PBE+U run on lithium cobalt(II) phosphate (LiCoPO4) in No. 7, element: Li finished: mean binding energy of the Li = 4.38 eV per atom, mean voltage for removing all the Li = 4.38 V, swelling with the Li, against the emptied crystal = -8.9 %